{"compound": "monoclinic Na₂LaBiTeS₃", "space_group": "Pm", "method": "r²SCAN", "remark": "without LO-TO splitting", "highest phonon wavenumber at q = 0 (without LO–TO splitting) [1/cm]": 248}
{"compound": "orthorhombic pentasodium aluminate (Na₅AlO₄)", "space_group": "Pbca", "method": "r²SCAN", "hole effective mass along b [mₑ]": 13, "m_h* (∥ a) [mₑ]": 33}
{"compound": "tetragonal KBa₄Sb₃O", "space_group": "I4/mcm", "method": "r2SCAN+rVV10", "main component V_zz of the EFG tensor at K [×10²¹ V/m²]": 2.15, "asymmetry parameter η of the K EFG tensor": 0.00, "magnitude of the K quadrupole coupling constant [MHz]": 3.13, "highest nuclear quadrupole resonance frequency of potassium [MHz]": 1.56, "main component V_zz of the EFG tensor at Ba [×10²¹ V/m²]": -7.97, "asymmetry parameter η of the Ba EFG tensor": 0.99}
{"compound": "HfSe₃(001) [P2₁/m] contacted by ZrNi₃(0001) [P6₃/mmc]", "method": "r2SCAN+rVV10 with HSE06 band edges", "remark": "this method failed a lab check: a barrier's change between two metals on one substrate", "Schottky barrier to the conduction band [eV]": 0.00, "Schottky barrier to the valence band [eV]": 0.83}